First-principles data

With r2SCAN+rVV10, we obtain for rhombohedral UO2F2 (R-3m) a net moment of 0.00 μB/formula unit.

Calculations on hexagonal Au3Mg (P6_3/mmc) with r²SCAN yield a net moment of 0.00 μB/formula unit.

With r²SCAN, we obtain for Nb2NiGe (P21/m) a net moment of 0.45 μB/formula unit.

With r²SCAN, we obtain for tetragonal Mn5CuO8 (I-4m2) a net moment of 10.00 μB/formula unit.

With r2SCAN+U, we obtain for triclinic Np3KO9 (P1) a net moment of 0.00 μB/formula unit.

Calculations on α-MoNa2O4 with r2SCAN+rVV10 yield a net moment of 0.00 μB/formula unit.

Calculations on BaLu2O4 (Cmcm) with HSE06 yield a net moment of 0.00 μB/formula unit.

With PBEsol, we obtain for cubic Laves phase Ru2La a net moment of 0.00 μB/formula unit.

Calculations on orthorhombic SnTlI3 (Cmcm) with r2SCAN+rVV10 yield a net moment of 0.00 μB/formula unit.

Calculations on BeB12C2 (R-3m) with r²SCAN yield a net moment of 0.00 μB/formula unit.

With HSE06, we obtain for Ag3Ir7S12 (C2/m) a net moment of 0.00 μB/formula unit.

Calculations on CsHgAs (Cmcm) with PBE yield a net moment of 0.00 μB/formula unit.

Calculations on tetragonal In2Eu4N (I4_1/amd) with r²SCAN yield a net moment of 0.00 μB/formula unit.

With r²SCAN, we obtain for orthorhombic Ga3VTi2 (Immm) a net moment of 0.00 μB/formula unit.

Calculations on tetragonal Pd2Fe2Li (I4/mmm) with r²SCAN yield a net moment of 6.67 μB/formula unit.

Calculations on Al2B5 (R-3m) with r²SCAN yield a net moment of 0.00 μB/formula unit.